BaNa2S7U2 [I4/mmm, #139] was studied in r²SCAN+rVV10, where its electron density of states mass equals 15 m_e, its effective density of conduction states at 300 K equals 1.5e+21 per cm³, its distance to the next conduction band of its spin equals 0.00 eV, its hole density of states mass equals 31 m_e, its effective density of valence states at 300 K equals 4.4e+21 per cm³ and its distance to the next valence band of its spin equals 0.00 eV.